Calculated properties

* Ir3Ru3MoTa (P-6m2): PET-OMAD-S (machine-learned potential) conventional cell volume 113.6 Å³, number of formula units Z 1, volume per atom 14.20 Å³
* ZrNbTlC (P63mc): r²SCAN conventional cell volume (Z = 2) 137.3 Å³
* SrCaHfZrO6 (F-43m): SevenNet-l3i5 (machine-learned potential) conventional cell volume 572.3 Å³, number of formula units Z 4
* Ce2Co2TiGeH2 (P4mm): SevenNet-l3i5 (machine-learned potential) conventional cell volume (Z = 1) 119.7 Å³
* Sc<sub>6</sub>Sn<sub>2</sub>SiTe<sub>3</sub> (C2/m): HSE06 conventional cell volume 594.6 Å³, number of formula units Z 2
* Ba<sub>2</sub>GaNbO<sub>6</sub> (Fm-3m): CHGNet 0.3.0 (machine-learned potential) conventional cell volume (Z = 4) 545.8 Å³
* Li2AgSn (Fm-3m): LDA conventional cell volume (Z = 4) 250.8 Å³
* Cd[B(OH)<sub>4</sub>]<sub>2</sub>·2H<sub>2</sub>O (P2/c): r2SCAN+rVV10 conventional cell volume 380.5 Å³, number of formula units Z 2